DFT results

## MgIn12Bi6 (space group R-3m)
r2SCAN+rVV10 results
band centre from the Fermi level (filled shells, Bi 6p): -2.64 eV